Simulation summary

Task: estimate the r²SCAN+rVV10 result for AlAsO3 in R-3, no. 148.
Answer: ΔE_f -2.34 eV per atom

Q: What does r²SCAN give for CdO4Zn3 in Pmn21, no. 31 (300 K)?
A: The frequency at which the normalised accumulated lattice thermal conductivity reaches 50% is 55 cm^-1 and the frequency at which the normalised accumulated lattice thermal conductivity reaches 90% is 158 cm^-1.